La2Pa2O7 [Fd-3m] was studied in r2SCAN, where its magnetic moment per formula unit equals 0.00 μB.
BaSr2As2 [P-3m1] was studied in r2SCAN, where its magnetic moment per formula unit equals 0.00 μB.
Within LAK, NiFe [R-3m] is found to have a magnetic moment per formula unit of 3.51 μB.
Within r2SCAN, K2CrH5 [P4/mmm] is found to have a magnetic moment per formula unit of 0.00 μB.
Within r2SCAN, Rb2TiTeO6 [Fm-3m] is found to have a magnetic moment per formula unit of 0.00 μB.
Within PBEsol+SOC, MnCo3Pt2Ni2 [P-4m2] (remark: another spin order may be lower) is found to have a magnetic moment per formula unit of 10.21 μB.
SrGa4 [I4/mmm] was studied in r2SCAN, where its magnetic moment per formula unit equals 0.00 μB.
Mn3Sn [P63/mmc] was studied in PBEsol (remark: other calculations of this phase find no net moment), where its magnetic moment per formula unit equals 4.97 μB.
SrNi2S3O9 [P21] was studied in PBE+U, where its magnetic moment per formula unit equals 0.00 μB.
Within r2SCAN, CaH2S2 [P-3m1] is found to have a magnetic moment per formula unit of 0.00 μB.
Li2CdO2 [Fdd2] was studied in r2SCAN, where its magnetic moment per formula unit equals 0.00 μB.
Ca2Ir2Zn2B [I4/mmm] was studied in r2SCAN, where its magnetic moment per formula unit equals 0.00 μB.
Within r2SCAN, Cr2Ga3Si [P4mm] is found to have a magnetic moment per formula unit of 0.00 μB.
Within r2SCAN, BaMgHg [P4/nmm] is found to have a magnetic moment per formula unit of 0.00 μB.
Na2UGeO6 [P21/m] was studied in r²SCAN+rVV10, where its magnetic moment per formula unit equals 0.00 μB.
Within r2SCAN, WO2 [I4/m] is found to have a magnetic moment per formula unit of 0.00 μB.